Crystal & Space group & Method & Remark & Result \\
\hline
triclinic C$_{17}$H$_{16}$N$_2$O$_3$ & P-1 & r2SCAN+rVV10 & - & volume of the conventional unit cell (Z = 2) 669.6 Å³ \\
rhombohedral Ni$_3$PdPtZr & R3m & SevenNet-l3i5 (machine-learned potential) & - & volume of the conventional unit cell (hexagonal axes) 253.2 Å³; number of formula units Z 3 \\
monoclinic Mo$_4$SSe$_7$ & Cm & vdW-DF & - & unit-cell volume 552.2 Å³; number of formula units Z 2 \\
monoclinic AsGaMg & C2 & r2SCAN+D3(BJ)-ATM & - & cell volume (12 atoms) 265.0 Å³; volume per atom 22.08 Å³ \\
NaBH4 & P42/nmc & r2SCAN & - & conventional cell volume (Z = 2) 107.0 Å³ \\
monoclinic Bi$_7$F$_{11}$O$_5$ & C2 & PBE0 & it relaxed far from the starting structure & unit cell volume (46 atoms) 696.9 Å³ \\
orthorhombic C$_3$GeSi$_3$Sn & Pmm2 & r2SCAN+rVV10 & - & cell volume 121.7 Å³; number of formula units Z 1 \\
orthorhombic O$_3$P$_2$ & Fdd2 & PET-OMat-S (machine-learned potential) & doubtful: it relaxed to a cell whose proportions differ from the given one's by over 8% & unit-cell volume 694.3 Å³; number of atoms in the cell 40; volume per atom 17.36 Å³ \\
monoclinic Cs$_3$Pr$_2$ScSe$_6$ & C2/m & r2SCAN+rVV10 & - & unit cell volume 786.0 Å³; number of formula units Z 2 \\
LaBrClI & P-1 & PBEsol & - & unit-cell volume (Z = 4) 492.5 Å³ \\
cubic GeMg$_3$Pd$_4$Sb$_3$Y & P-43m & r2SCAN+rVV10 & - & unit cell volume 250.1 Å³; number of atoms in the cell 12 \\
rhombohedral CoFe & R-3m & PBEsol & - & volume of the unit cell (hexagonal axes) 64.90 Å³; number of atoms in the cell 6 \\